Computed values

tetragonal Sb₂VZr₅ (I4/mcm)
functional: r2SCAN meta-GGA
heat of formation: -0.56 eV per atom

SrMg3Pd (Pm-3m)
functional: r2SCAN meta-GGA
CIELAB lightness L*: 77
CIELAB a* (+ red, − green): -1
yellowness (b*): 0.00
chroma C*: 1

RhZn13 (C2/m), neutral Rh vacancy, Rh-rich
functional: r2SCAN meta-GGA
formation energy before relaxation: 2.94 eV
total magnetic moment change ΔM: 0.0 Bohr magnetons

cubic perovskite BaNbO₃, (110) facet
functional: r2SCAN+rVV10
surface formation energy: 1.76 J/m²

orthorhombic Hf₃Rh₃Ti₂ (Immm)
functional: r2SCAN meta-GGA
ρλ figure of merit along the worst transport axis: 35.5 ×10⁻¹⁶ Ω m²

rhombohedral BaSb₂Sn₄ (R3̄m)
functional: r2SCAN+rVV10
CIELAB lightness L*: 84
CIELAB a* (+ red, − green): 1
yellowness (b*): 1
chroma C*: 2

C6O2F4 (P21/c)
functional: r2SCAN+rVV10
conduction-band effective mass: 2.60 m₀

Er2Al3Ge4 (Cmce)
functional: r2SCAN meta-GGA
compression modulus: 84 GPa

monoclinic Fe₂O₅P (C2/c)
functional: r2SCAN+U
upper limit of the phonon spectrum: 1149 cm⁻¹
highest zone-centre LO frequency: 1096 cm⁻¹
arithmetic mean of the phonon frequencies: 438 cm⁻¹
ΘD from the first moment of the phonon DOS: 840 K
largest frequency gap in the phonon band structure: 372 cm⁻¹
zero-point energy: 81.5 meV/atom

orthorhombic GeSSe (I2₁2₁2₁)
functional: DFT-LDA
remark: doubtful: it includes the strain energy of another functional's geometry
heat of formation: -0.29 eV per atom

tetragonal Ba₂Nb₅O₉ (P4/mmm)
functional: DFT (PBEsol)
N(E) within ~0.4 eV of EF: 0.215 states/eV per atom

tetragonal Ag₆O₈SSi (I4₁/amd), (112) facet
functional: r2SCAN+rVV10
surface formation energy: 0.76 J/m²